{"formula": "K3Fe2Cl9", "sg": "C2, monoclinic", "case": "transition: Néel", "xc": "r2SCAN+U+rVV10 fit to orders", "Curie-Weiss temperature by the fit to orders [K]": -317, "magnon bandwidth by the fit to orders [meV]": 22, "magnon speed by the fit to orders [km/s]": 9.4}
{"formula": "IO2", "sg": "P21/c", "observed": "density = 4.97 g/cm³", "xc": "r2SCAN+rVV10", "density [g/cm³]": 5.56, "energy above competing phases [meV/atom]": 12, "cohesive energy [eV/atom]": 2.64}